Compound & Symmetry & Functional & Volume of the unit cell (4 atoms) [Å³] \\
\hline
Pd2BiSn & P-6m2 & PET-OMAD-S (machine-learned potential) & 83.47 \\